Simulation summary

DFT-HSE06 predicts that Ag₂AuAl [P4/mmm, tetragonal] has a volume of 17.0 A^3/atom.
DFT-r2SCAN gives SrNi₂Ga₂ [Fddd, orthorhombic] a single-crystal elastic constant C11 of 82.1 GPa, a single-crystal elastic constant C12 of 43.6 GPa, a single-crystal elastic constant C13 of 64.7 GPa, a single-crystal elastic constant C22 of 132 GPa, a single-crystal elastic constant C23 of 79.7 GPa and a single-crystal elastic constant C33 of 117 GPa.